compound  symmetry  functional  cell volume V (Z = 2) [Å³]
LiNpVO6  #2  DFT (r2SCAN)  260.3